Calculated properties

Rb2PtO2 in I4/mmm by r2SCAN -> mean Bader charge (Rb) 0.84 e, mean Bader charge (Pt) 0.38 e, mean Bader charge (O) -1.03 e
NbO2 in C2 by r2SCAN -> interband ε2 (0.5 eV) 5.4, interband ε2 (0.75 eV) 5.1, interband ε2 (1 eV) 9.8, interband ε2 (1.25 eV) 6.1, interband ε2 (1.5 eV) 3.9, interband ε2 (2 eV) 3.9
Mg2PdSi2 in C2/m by r2SCAN -> unscreened plasma energy of free electrons 4.58 eV, least unscreened plasma energy over polarisations 3.68 eV, lowest plasmon 16.06 eV, sunlight absorbed by an opaque piece 45 %, daylight through a 10 nm film 26 %, width of hyperbolic range 0.00 eV
LaMg3As3 in P6_3/mmc, mobile holes (h⁺) by r2SCAN+SOC (remark: The undoped crystal's own electrons and holes change the coefficient by 10 μV/K or more up to 10¹⁸ per cm³ at 900 K, and the second set's often at heavier doping and lower temperature too. Those values hang on the gap, and on giving electrons and holes the same relaxation time. r2SCAN usually makes a gap too narrow. HSE06 gives these bands a gap of 1.20 eV) -> Seebeck coefficient at 600 K (doping 1e+18 per cm³) 638 μV/K, Seebeck coefficient at 600 K (doping 1e+19 per cm³) 442 μV/K, Seebeck coefficient at 600 K (doping 1e+20 per cm³) 255 μV/K, Seebeck coefficient at 600 K (doping 1e+21 per cm³) 115 μV/K
Hf2Cu2Sn in P4/mbm by r2SCAN -> mean Bader basin volume (Hf) 15.2 Å³, mean Bader basin volume (Cu) 16.7 Å³, mean Bader basin volume (Sn) 23.9 Å³
KLa2NbO6 in C2/m, under biaxial strain of +3% in the (010) plane by PET-OMat-S (machine-learned potential) -> lowest optical phonon at the zone centre (negative if imaginary) 78.82 cm⁻¹
InSiSe3 in P-31m by r2SCAN -> volume 26.2 Å³/atom
TaNbNi6 in Cmmm by LDA -> density of states within about 0.4 eV of the Fermi level 0.449 states/eV per atom, energy of mixing from TaNi3 and NbNi3 in the I4/mmm structure 0.098 meV/atom
(1 1 1) CuGe2 surface in Fm-3m by r2SCAN -> surface energy 0.62 J/m2
La4Ga3 in R-3 by r2SCAN -> nearest neighbours (La–Ga) 3.16 Å
BaSr3Ti4O12 in P4/mmm by r2SCAN -> gap slope with pressure 11.4 meV/GPa, calculated gap slope with log volume -2.14 eV, hydrostatic bulk modulus 187 GPa
Ti3Sn in Pm-3m by r2SCAN -> permittivity at 633 nm (ε1) -1.1, permittivity at 633 nm (ε2) 21